1. CrTiSe4 (P2/m): r2SCAN+rVV10 calculated E_gap 0.00 eV